r2SCAN meta-GGA run on Rb2Pu3VO12 (P1) finished: volume of the conventional unit cell = 330.8 Å³, number of formula units Z = 1
DFT (PBEsol) run on BaCaIrGa (R3m) finished: cell volume (hexagonal axes) = 375.1 Å³, number of formula units Z = 3, volume per atom = 31.26 Å³
r2SCAN-L run on KBaAs (F-43m) finished: unit cell volume (12 atoms) = 470.3 Å³
PET-OMat-S (machine-learned potential) run on ZrTiCu (I4mm) finished: unit cell volume (Z = 2) = 104.4 Å³
r2SCAN meta-GGA run on Y5PdIn4 (P4/mmm) finished: conventional cell volume = 255.0 Å³, number of atoms in the cell = 10
r2SCAN meta-GGA run on stannite Cu2CdSiTe4 (I-42m) finished: volume of the unit cell (Z = 2) = 448.3 Å³, volume per atom = 28.02 Å³
r2SCAN meta-GGA run on Tb2Ge2O7 (C2/m) finished: unit cell volume = 313.1 Å³, number of atoms in the cell = 22
DFT (PBEsol) run on Pb3GeO6 (R-3) finished: conventional cell volume (hexagonal axes) = 397.3 Å³, number of formula units Z = 3
LDA+U run on SrAgO2 (P4/mmm) finished: cell volume = 55.93 Å³, number of formula units Z = 1
r2SCAN meta-GGA run on TiMoAs (P-62m) finished: volume of the conventional unit cell = 139.3 Å³, number of formula units Z = 3
r2SCAN meta-GGA run on RbTiF5 (C2/m) finished: unit-cell volume (14 atoms) = 217.3 Å³
PBE+D3(BJ) run on ordered ZrS0.5Se1.5 (P3m1) finished: volume of the conventional unit cell (6 atoms) = 142.4 Å³, volume per atom = 23.73 Å³
PET-MAD-S 1.6 (machine-learned potential) run on Al3BNP3 (Cm) finished: conventional cell volume (16 atoms) = 249.3 Å³, volume per atom = 15.58 Å³
r2SCAN meta-GGA run on Hf4Al2CN (P-3m1) finished: volume of the conventional unit cell = 128.5 Å³, number of formula units Z = 1
r2SCAN meta-GGA run on Pb8S7Se (P2/m) finished: unit cell volume = 432.2 Å³, number of formula units Z = 1, volume per atom = 27.01 Å³
HSE06 hybrid DFT run on Sr2PtH4 (I4/mmm) finished: unit cell volume = 206.8 Å³, number of formula units Z = 2
r2SCAN+rVV10 run on C22H16N2O14 (P-1) finished: cell volume V = 506.0 Å³, number of formula units Z = 1
Stillinger-Weber (force field) run on CdHg4S5 (P3m1) finished: unit cell volume = 501.5 Å³, number of formula units Z = 2
SevenNet-0 (machine-learned potential) run on Hf3PTe3 (P21/m) finished: cell volume (Z = 2) = 347.4 Å³, volume per atom = 24.81 Å³
DFT-LDA run on Ga5As3Sb2 (I-4m2) finished: cell volume = 487.6 Å³, number of formula units Z = 2
PBE+D3(BJ) run on HfZrTiSe6 (R3) finished: cell volume V (hexagonal axes, 27 atoms) = 621.7 Å³
PET-OMAD-S (machine-learned potential) run on CrB3 (R-3m) finished: unit cell volume (hexagonal axes, Z = 6) = 185.3 Å³
SevenNet-0 (machine-learned potential) run on Na3TaSe4 (I-42m) finished: unit cell volume = 527.2 Å³, number of formula units Z = 2, volume per atom = 32.95 Å³
r2SCAN meta-GGA run on AgInTe (Pnma) finished: volume of the conventional unit cell (Z = 4) = 334.1 Å³